DFT results

When W on the Sr site (WSr) in monoclinic Sr3WO6 (tristrontium tungstate) (space group P21/c) (Wyck. 2a, frac. coords. 0 0 0) is calculated with r2SCAN with HSE06 band edges (remark: further charges may be stable), the unpaired electrons (charge +5) is 1, the unpaired electrons (charge +4) is 0.00 and the unpaired electrons (charge +3) is 1.
We ran r2SCAN with HSE06 band edges on a Ti-site vacancy (VTi) in monoclinic Bi2Ti4O11 (bismuth tetratitanate) (space group C2/m) (crystallographic site 4i, (x, y, z) = (0.12, 0, 0.53)) (remark: By its imaginary polar vibration the perfect crystal would distort at 0 K, and these numbers are for the undistorted form) and found that its unpaired electrons (charge +2) is 0.00, its unpaired electrons (charge +1) is 1, its unpaired electrons (charge 0) is 2 and its unpaired electrons (charge -4) is 0.00.
When interstitial Te (Te(i)) in cubic ordered CdTe0.875Se0.125 (space group F-43m) is calculated with r2SCAN+rVV10 with HSE06 band edges, the unpaired electrons (charge +1) is 1 and the unpaired electrons (charge 0) is 0.00.
We ran r2SCAN with HSE06 band edges on a Mg substitutional on Li (Mg(Li)) in orthorhombic LiVO2(TeO3) (space group P212121) and found that its unpaired electrons (charge +1) is 0.00 and its unpaired electrons (charge 0) is 1.